* Al2SnO5 in Pnnm: r2SCAN atomic volume 12.5 Å^3/atom
* Cs2RbPaSe4 in P2/m: HSE06 calculated minimum direct band gap 2.37 eV, calculated Eg^SOC 1.97 eV, calculated min. direct gap (incl. SOC) 2.13 eV
* SrCuScSe3 in Pnma: r2SCAN zz component of the Sr electric-field-gradient tensor in its principal axis system 3.48 ×10²¹ V/m², strontium electric field gradient (EFG) asymmetry parameter 0.04, Sr quadrupolar coupling constant CQ (absolute value) 25.7 MHz, highest Sr NQR frequency 4.28 MHz, zz component of the Cu electric-field-gradient tensor in its principal axis system 1.07 ×10²¹ V/m², copper electric field gradient (EFG) asymmetry parameter 0.00
* AgUF6 in P42/mcm: r2SCAN+rVV10 shear modulus 7 GPa, Young's modulus E 19 GPa
* C13H7F4N in Pc: r2SCAN+rVV10 n-type DOS effective mass 4.4 m_e, electron effective density of states (Nc) at 300 K 2.3e+20 cm⁻³, energy distance from the lowest conduction band to the next 0.00 eV, mh* 2.4 m_e, mh* (DOS) 3.3 m_e, NV (300 K) 1.5e+20 cm⁻³
* Cd4Hg2STe5 in P3m1, (0001) in-plane biaxial strain of +2%: Stillinger-Weber (force field) total energy per atom referenced to zero strain 6.665 meV atom⁻¹, avg. in-plane stress (+ = tension) 1.624 GPa
* TaZrMn4 in F-43m: PBEsol net magnetic moment μ 0.46 μ_B/atom
* In11Sn in P6/mmm, 119Sn Mössbauer spectrum: r2SCAN δ(Sn) relative to CaSnO3 or SnO2 2.96 mm/s